DFT results

Gd3BiO3(100) on a Mg3Sb2(0001) substrate; r2SCAN+rVV10; work of interfacial separation: 1.18 J/m²; shortest interfacial contact distance: 1.96 angstrom; interfacial dipole shift: -0.0558 eV
PdSi(101) on a CoGa3(001) substrate; r2SCAN+rVV10; work of interfacial separation: 2.67 J/m²; shortest interfacial contact distance: 2.28 angstrom; contact potential: 0.16 eV
In(001) on a TiAl3(112) substrate, lattice match 2; r2SCAN+rVV10; work of interfacial separation: 1.56 J/m²; shortest interfacial contact distance: 2.85 angstrom; contact potential: -0.174 eV
Tm(0001) on a RbHoO2(0001) substrate; r2SCAN+rVV10 (remark: this method failed a lab check: work of separation); work of interfacial separation: 0.31 J/m²